Simulation summary

tantalum germanide (Ta₂Ge) in #140, (101) face, terminated by Ta over Ge by r2SCAN meta-GGA -> surface energy 2.20 J m⁻²
bismuth tin sulfide (Bi₄SnS₇) in #164 by r²SCAN+rVV10 -> average vibrational frequency of the bismuth atoms 75 1/cm, average vibrational frequency of the tin atoms 80 1/cm, average vibrational frequency of the sulfur atoms 191 1/cm
CdSiF₆ in #148 by evGW@r²SCAN -> computed direct band gap 10.92 eV
Sr3Ir3Zn in Cmcm by r2SCAN meta-GGA -> computed electronic band gap E_g with SOC included 0.00 eV
wolframite-type indium vanadate (010), terminated by 2 O over V, from the bulk band edges by HSE06 hybrid DFT -> surface ionisation energy 8.17 eV
HfMn6Ga2Sn4 in P6/mmm by r2SCAN meta-GGA -> E_form -0.15 eV per atom
In2O3, Sb migration by the interstitial mechanism, bixbyite, charge +3 by r2SCAN meta-GGA (remark: In r2SCAN a form with the displaced host atom further from the guest, or the host further rearranged, lies up to 0.4 eV below the lowest compact form; this method missed its lab check) -> 3D migration barrier 1.33 eV
hexagonal zirconium monophosphide in #194 by r2SCAN meta-GGA -> ratio of absorption cross-section to particle volume for a small sphere suspended in water at wavelengths of 400 to 700 nm 17 μm²/μm³, ratio of absorption cross-section to particle volume for a small sphere suspended in water at wavelengths of 700 to 1350 nm 5.5 μm²/μm³
lithium neptunium vanadium sulfide (Li₃NpV₂S₆) in #12 by r2SCAN meta-GGA -> E_form -1.55 eV per atom
Sc-Rh-Zn compound ScRhZn₂ in #139 by r2SCAN meta-GGA -> intraband plasma frequency 5.41 eV, root-mean-square Fermi velocity 7.54 ×10⁵ m/s, λ × ρ_0 12.9 ×10⁻¹⁶ Ω m², ω_p,min 4.45 eV, plasma frequency along the direction where it is highest 5.83 eV, ρλ product along the best axis 11.3 ×10⁻¹⁶ Ω m²
AgRu₂(P₂O₇)₂ in #2 by r2SCAN meta-GGA -> single-crystal elastic constant C24 16.9 GPa, single-crystal elastic constant C25 26.3 GPa, single-crystal elastic constant C26 -7.0 GPa, single-crystal elastic constant C34 5.0 GPa, single-crystal elastic constant C35 3.8 GPa, single-crystal elastic constant C36 -24.6 GPa
Ti-V-Al compound TiV₂Al₄ in #139 by r2SCAN meta-GGA -> shear modulus μ 97.8 GPa, elastic modulus 237 GPa, Poisson's ratio (μ) 0.21, density 4.04 g/cc, bulk modulus of elasticity 137 GPa, universal anisotropy 0.31
Ta-Nb-Co-Ni compound TaNbCo₃Ni in #160 by SevenNet-l3i5 (machine-learned potential) -> lowest Γ-point phonon frequency excluding acoustic modes (imaginary reported as negative) 64.67 1/cm
HfTi4N5 in Immm, +0.5% uniaxial strain along [010] by GGA-PBEsol -> computed band gap 0.00 eV
Sc-Mg-Cu-Au compound Sc₄MgCu₂Au in #166 by r2SCAN meta-GGA -> Im ε_inter at ħω = 3 eV 9.1, Im ε_inter at ħω = 5 eV 7.8
ZrSeS/PdSe₂ vdW heterojunction by HSE06 with r²SCAN's spin-orbit shift -> computed band gap of the bottom layer 2.252 eV, computed band gap of the top layer 1.376 eV